MgAu2O4 (I41/a) by HISS+SOC -> cell volume V (28 atoms) 330.0 Å³, volume per atom 11.78 Å³
AuF₈Ir (P2/m, no. 10) by PBE -> cell volume V 163.4 Å³, number of atoms in the cell 10
Hf₂Se₄SnTe₂ (C2/m, no. 12) by rev-vdW-DF2 -> cell volume V (Z = 2) 500.0 Å³
WZr₃ (Immm, no. 71) by HSE06 -> cell volume V 169.3 Å³, number of atoms in the cell 8
FeNd₂O₅ (C2, no. 5) by r2SCAN+U -> cell volume V (32 atoms) 453.8 Å³, volume per atom 14.18 Å³
As₂CdLi₄ (R3̄m, no. 166) by PET-OMAD-S (machine-learned potential) -> cell volume V (hexagonal axes, 21 atoms) 350.1 Å³
Hf2Mo3Pt (R-3m) by MS-B86bl -> cell volume V (hexagonal axes, 18 atoms) 314.5 Å³
Cs2GeS3 (Cmce) by r2SCAN+rVV10 -> cell volume V (Z = 8) 1583 Å³, volume per atom 32.97 Å³
Al3As2Sb (P3m1) by r2SCAN -> cell volume V (Z = 1) 150.0 Å³, volume per atom 25.00 Å³
Ag₈Ge₃HfS₈Se₄ (Cm, no. 8) by r2SCANh -> cell volume V (Z = 2) 1149 Å³
TlSn2O2Br (Cmcm) by HSE06+D3 -> cell volume V 604.6 Å³, number of formula units Z 4, volume per atom 25.19 Å³
C14H8O2 (P21/c) by rVV10 -> cell volume V 468.8 Å³, number of formula units Z 2
Cd₄OS₃ (Pm3̄m, no. 221) by RPBE -> cell volume V (8 atoms) 159.4 Å³, volume per atom 19.92 Å³
TaPt3 (P21/m) by r2SCAN -> cell volume V (Z = 4) 249.6 Å³
BaS₆Sb₂Sn (C2/c, no. 15) by r2SCAN -> cell volume V (40 atoms) 1130 Å³
wurtzite copper iodide by LDA -> cell volume V (Z = 2) 101.2 Å³